## Cs2Zn2SnTe4 (space group C2/m)
r2SCAN meta-GGA results
remark: doubtful
mean electronic dielectric constant ε∞: 7.382
long-wavelength index of refraction (isotropic average): 2.717

## CsCoPdF6 (space group Imma)
r2SCAN+U results
conduction-band density-of-states effective mass: 8.9 m0
conduction band effective density of states Nc at 300 K: 6.7e+20 cm⁻³
ΔE to next CB (same spin): 0.45 eV
effective mass of a hole (m*h): 3.3 m0
mh* (DOS): 6.0 m0
effective density of states at the valence band edge at 300 K: 3.7e+20 cm⁻³

## HfNb2TiO8 (space group Pm), substitutional fluorine impurity at the oxygen site (site 4 of 8), 1 in every 16 substituted
PBEsol+DMFT results
maximum long-time d-shell magnetic moment in the paramagnetic phase: 0.196 μB
largest unscreened (instantaneous) d-shell local moment: 1.460 μB

## LuV2O6 (space group P-1)
r2SCAN+U results
Δa/a0 in percent at a ΔV/V0 of 1%: 0.41
Δb/b (%) per 1% ΔV/V: 0.46
linear strain along c (%) per 1% increase in volume: 0.18

## Ba2Zn3As2O2(101) (space group I4/mmm), top layer half a layer of ZnO, then As
r2SCAN meta-GGA results
surface energy per unit area: 0.8 J/m^2

## LuNiGe2 (space group Immm)
r2SCAN meta-GGA results
electronic density of states at the Fermi level N(EF): 0.34 per eV per atom

## Li2Ga2Te3Se (space group C2)
r2SCAN+rVV10 results
nearest-neighbour Ga–Se distance: 2.43 Å
nearest-neighbour Li–Se distance: 2.53 Å
nearest-neighbour Ga–Te distance: 2.61 Å

## Rb3Ce2NdSe6 (space group C2/m)
r2SCAN+rVV10 results
nearest-neighbour Nd–Se distance: 2.98 Å
nearest-neighbour Ce–Se distance: 3.00 Å
nearest-neighbour Rb–Se distance: 3.44 Å